Simulation summary

## WAlO₄ in C2/m, no. 12, titanium incorporated on the aluminum sublattice (Ti_Al), 1 out of 8
DFT-r2SCAN results
unit-cell parameter a: 9.195 angstrom
b-axis lattice constant: 5.695 angstrom
cell length c: 4.598 angstrom
relative variation of the volume per atom: 1.280 %

## YScTeO₆ in P-31c, no. 163, T = 300 K
DFT-r2SCAN results
lattice contribution to the thermal conductivity parallel to a: 10 W m⁻¹ K⁻¹
κ_lat (b axis): 10 W m⁻¹ K⁻¹
κL along c: 7.8 W m⁻¹ K⁻¹

## hexagonal praseodymium trihydroxide
DFT-r2SCAN results
averaged Pr self-IFC: 235 N/m
averaged O self-IFC: 359 N/m
averaged H self-IFC: 283 N/m

## Ti₅Sn₃ in P6₃/mcm, no. 193, T = 300 K
DFT-r2SCAN results
median heat-carrier MFP: 24 nm
median group velocity vg of the heat carriers: 2.2 km s⁻¹
median lifetime of the phonons responsible for heat conduction: 10 ps

## Rb₂AuAgS₂ in C2/m, no. 12
mTASK results
remark: doubtful
hole eff. mass (directional harmonic avg.): 0.550 mₑ

## Cs₂MnAlS₄ in Fddd, no. 70
r²SCAN+rVV10 results
energy above the convex hull: 58 meV/atom
cohesive energy Ec: 3.97 eV atom⁻¹
ρ: 3.32 g/cc

## K₃SbO₄ in P2/c, no. 13
DFT-r2SCAN results
energy separation between the two highest valence bands: 0.00 eV

## Na₂CrF₄(010) surface in P2₁/c, no. 14, t_film = 18.7 Å
DFT-HSE06 results
E_surf: 0.37 J m-2